Calculated properties

Task: estimate the r²SCAN result for Pt9In2Sn (P4/mmm).
Answer: shear modulus μ 71.1 GPa, elastic modulus 193 GPa, ν 0.35, mass per unit volume 18 g/cm^3, bulk modulus under hydrostatic loading 220 GPa and universal anisotropy 0.14

Task: estimate the a fit to the RPA's screening (on r2SCAN's bands) result for BiAuO2 (C2/c).
Answer: range-separation parameter of the model dielectric function 1.25 Å⁻¹

Task: estimate the r2SCAN+rVV10 result for KNa2RhBr6 (R3).
Answer: E_f -1.27 eV per atom

Q: What does r²SCAN give for VW2Mo5 (I4/mmm)?
A: The product of resistivity and electron mean free path along the least favourable axis is 7.80 ×10⁻¹⁶ Ω m².

Task: estimate the r²SCAN result for Y5Al2O2 (Imma).
Answer: r2SCAN electron-phonon resistivity at 300 K in the lowest-resistivity direction, including any SOC correction 86.27 μΩ-cm

Task: estimate the r²SCAN result for LaCoNiAs2 (P4/nmm).
Answer: electrical resistivity along the a axis at 300 K 29 μΩ-cm and c-axis resistivity at 300 K 91 μΩ-cm

Q: What does r²SCAN give for Ba3Cu2P4 (C2/m) (constrained to the Ba3Ag2P4 lattice)?
A: The electronic DOS in a window of about ±0.2 eV centered on the Fermi energy is 0.117 states/eV per atom.

Q: What does r²SCAN give for Ba2SrRuO6 (I4/m) ((001) in-plane biaxial strain of -1%) (remark: not the ground state)?
A: The electronic DOS in a window of about ±0.2 eV centered on the Fermi energy is 0.423 states/eV per atom, the spin polarisation in the vicinity of the Fermi level is 99.99 %, the max. atomic spin moment ms is 1.186 μ_B, the strain energy is 1.598 meV per atom and the mean biaxial stress (tension positive) is -1.956 GPa.

Task: estimate the PBEsol result for CrFePt6 (Pmma) (2/2 SL).
Answer: electronic DOS in a window of about ±0.4 eV centered on the Fermi energy 1.169 states/eV per atom, spin polarisation in the vicinity of the Fermi level 7.13 %, max. atomic spin moment ms 3.254 μ_B and μ_orb of the most magnetic element 0.072 μ_B

Task: estimate the r2SCAN + spin-orbit coupling result for ordered AuSe0.5S0.5 (Cm) (remark: The undoped crystal's own electrons and holes change the coefficient by 10 μV/K or more up to 10¹⁸ per cm³ at 300 K, up to 10¹⁹ at 600 K and up to 10²⁰ at 900 K, and the second set's often at heavier doping and lower temperature too. Those values, of which some even have their sign reversed, hang on the gap, and on giving electrons and holes the same relaxation time. r2SCAN usually makes a gap too narrow. HSE06 gives these bands a gap of 0.55 eV).
Answer: S (undoped, highest-σ direction, 300 K) -195 μV/K, S (undoped, highest-σ direction, 600 K) -128 μV/K, S (undoped, highest-σ direction, 900 K) -102 μV/K, 300 K undoped thermopower along the axis of second-highest σ -290 μV/K, 600 K undoped thermopower along the axis of second-highest σ -175 μV/K and 900 K undoped thermopower along the axis of second-highest σ -135 μV/K

Task: estimate the PBEsol result for ZrWTi2Si4 (Pm).
Answer: E_f -0.67 eV per atom

Q: What does r²SCAN give for Ba3Ga4Al2 (C2/m)?
A: The 3p orbital population per Al atom (occupied states) is 2.4 and the Al 3p-band center vs. EF (occupied states) is -2.64 eV.